DFT results

## monoclinic Mg2AuGa2 (C2/m), Li replacing Au (Li_Au), 1/6 substitution
HSEsol results
density of states within about 0.4 eV of the Fermi level: 0.257 states/eV per atom

## D1a WNi4
DFT-LDA results
density of states within about 0.4 eV of the Fermi level: 0.983 states/eV per atom

## Au5Sn (R32), V substituting for Sn, 1 in 4
DFT (r2SCAN) results
remark: doubtful
density of states within about 0.4 eV of the Fermi level: 0.380 states/eV per atom
net spin moment of the cell: 2.624 μB
largest spin moment on one atom: 2.481 μB

## trigonal Sc18Ni6PtAu11 (P31m)
optB88-vdW results
density of states within about 0.4 eV of the Fermi level: 0.776 states/eV per atom

## monoclinic ordered Hf0.375Zr0.5Ti0.125N (Cm), neutral N interstitial (N_i), 48 atoms/cell
BEEF-vdW results
density of states within about 0.4 eV of the Fermi level: 0.324 states/eV per atom

## tetragonal VCo4Ga3 (I4/mmm)
r²SCAN+rVV10 results
density of states within about 0.4 eV of the Fermi level: 0.427 states/eV per atom
spin polarisation near the Fermi level: 25.71 %
largest spin moment on one atom: 0.811 μB

## orthorhombic Y3Au3Ag3Al2Ga (Imm2)
DFT (r2SCAN) results
density of states within about 0.4 eV of the Fermi level: 0.357 states/eV per atom
highest zone-centre vibration of the computed cell: 217.6 cm⁻¹
energy of mixing from YAuAgAl and YAuAgGa in the F-43m structure: -6.986 meV/atom

## NbMo3Se6Te2 (P3m1), neutral Mo vacancy (site 2 of 3), 36-atom cell
vdW-DF-cx results
density of states within about 0.4 eV of the Fermi level: 0.446 states/eV per atom

## triclinic ZrTi4VN6 (P1), neutral antisite vanadium on the Ti sublattice (site 4 of 4), 36 atoms/cell
hybrid DFT (HSE06) results
density of states within about 0.4 eV of the Fermi level: 0.282 states/eV per atom

## orthorhombic YNiPtB2C (Cmme), 1/1 SL
hybrid DFT (HSE06) results
density of states within about 0.4 eV of the Fermi level: 0.300 states/eV per atom

## cubic Ti4Ir7Si6 (Im-3m), Nb replacing Ti (Nb_Ti), 1/8 substitution
DFT (r2SCAN) results
density of states within about 0.4 eV of the Fermi level: 0.741 states/eV per atom

## monoclinic Ti3PtS4Te4 (P2/m)
vdW-DF-cx results
density of states within about 0.4 eV of the Fermi level: 0.489 states/eV per atom

## rhombohedral Ba3SbO6 (R-3)
WC results
density of states within about 0.4 eV of the Fermi level: 0.812 states/eV per atom

## rhombohedral Ag4GeSb3Te8 (R-3m), Se replacing Te (Se_Te) (next to 3 Ag and 3 Sb), 12.5% Se substitution
hybrid DFT (HSE06) results
density of states within about 0.4 eV of the Fermi level: 0.221 states/eV per atom

## tetragonal Sr3Ru2Se7 (I4/mmm)
vdW-DF results
density of states within about 0.4 eV of the Fermi level: 0.752 states/eV per atom

## tetragonal CaPt2Ga2 (P4/nmm), neutral antisite Pt on the Ca sublattice (Pt_Ca), 30 atoms/cell
rMS-RPBEl results
density of states within about 0.4 eV of the Fermi level: 0.383 states/eV per atom

## monoclinic Ba2Sr3Ca4 (C2/m), neutral Ca vacancy (V_Ca) (next to 2 Ba, 4 Ca and 6 Sr), 36 atoms/cell
DFT (r2SCAN) results
density of states within about 0.4 eV of the Fermi level: 1.316 states/eV per atom

## monoclinic NbSn2PtS8 (P2/m)
r²SCAN+D3(BJ) results
density of states within about 0.4 eV of the Fermi level: 0.274 states/eV per atom

## tetragonal Hf4CN (I41md)
hybrid DFT (HSE06) results
density of states within about 0.4 eV of the Fermi level: 0.356 states/eV per atom

## orthorhombic MnFe14Co (Cmmm), neutral Fe vacancy (V_Fe) (site 2 of 6), 32 atoms/cell
DFT (r2SCAN) results
density of states within about 0.4 eV of the Fermi level: 0.724 states/eV per atom
spin polarisation near the Fermi level: -57.76 %
net spin moment of the cell: 82.62 μB
largest spin moment on one atom: 3.383 μB

## fcc Fe (Fm-3m), Pt substituting for Fe, 1 in 27
HISS results
density of states within about 0.4 eV of the Fermi level: 0.485 states/eV per atom
spin polarisation near the Fermi level: -49.26 %
net spin moment of the cell: 80.69 μB
largest spin moment on one atom: 3.244 μB

## cubic V3Ni (Pm-3n), Mo replacing vanadium (Mo_V), 1/24 substitution
vdW-DF2 results
density of states within about 0.4 eV of the Fermi level: 1.369 states/eV per atom

## tetragonal Ni2HfGe2 (P4/nmm), neutral Ni vacancy (V_Ni) (5-fold site), 40 atoms/cell
DFT-LDA results
density of states within about 0.4 eV of the Fermi level: 0.513 states/eV per atom

## Sn4SbAs2 (P1)
DFT-LDA results
density of states within about 0.4 eV of the Fermi level: 0.372 states/eV per atom